Q: What does HSE06 hybrid DFT give for Ta3Rh3ZnSb2 [Imm2]?
A: The theoretical band gap is 1.20 eV.

Q: What does r2SCAN+rVV10 give for YSnPSe [R3m]?
A: The theoretical band gap is 0.00 eV.

Q: What does HSE03 give for the (100) surface of Ga3AsSb2 [Imm2] (8.6 Å film)?
A: The theoretical band gap is 1.19 eV.

Task: estimate the r2SCAN meta-GGA result for Sc₃Zr₂P₄ [R3̄m].
Answer: theoretical band gap 0.00 eV

Task: estimate the r2SCAN+rVV10 result for NaLaSiSe₄ [P2₁2₁2₁].
Answer: theoretical band gap 2.66 eV

Task: estimate the r2SCAN+rVV10 result for InSnBr₃ [Cmcm].
Answer: theoretical band gap 1.84 eV

Task: estimate the GGA-PBE result for WC-type rhenium monocarbide.
Answer: theoretical band gap 0.00 eV

Q: What does HSE06 hybrid DFT give for K₂SbO₂(PO₄) [Pnma]?
A: The theoretical band gap is 4.70 eV.

Q: What does r2SCAN meta-GGA give for wurtzite zinc(II) selenide [P6₃mc]?
A: The theoretical band gap is 1.96 eV.
Experimentally, ZnSe (P63mc) has a band gap of 2.8 eV (wurtzite).

Task: estimate the HSE06 hybrid DFT result for Rb₂PtTe₂ [Immm].
Answer: theoretical band gap 1.70 eV

Q: What does GW (G₀W₀@HSE06) give for In4SbAs3 [P-43m] (start: HSE06)?
A: The theoretical band gap is 0.22 eV.

Q: What does GW (G₀W₀@LDA) give for rock-salt TlCl [Fm-3m]?
A: The theoretical band gap is 3.79 eV.
As measured, TlCl (cubic, Pm-3m) has a band gap of 3.2 eV.